Computed values

Co2NiSi2 (cobalt nickel silicide) [P-4c2, #116]
functional: GGA-PBE
remark: another spin order may be lower
magnetic moment: 0.8 μB per formula unit

Fe6Ge2B [P-62m]
functional: r²SCAN
magnetic moment: 13.71 μB per formula unit